Q: What does r2SCAN+rVV10 give for Ba12Pt5In in C2/m?
A: The E above hull is 53 meV/atom, the cohesive energy is 3.91 eV per atom, the total density of states (TDOS) at EF is 0.57 per eV per atom, the band value of the electronic specific heat coefficient is 24.3 mJ/(mol K²), the theoretical density is 5.42 g/cm^3 and the formation enthalpy with spin-orbit coupling is -0.537 eV per atom.

Task: estimate the PBEsol+DMFT result for Fe4IrAl5 in P4/mmm ((001) in-plane biaxial strain of +0.8%).
Answer: Sommerfeld constant 47.42 mJ/(mol K²)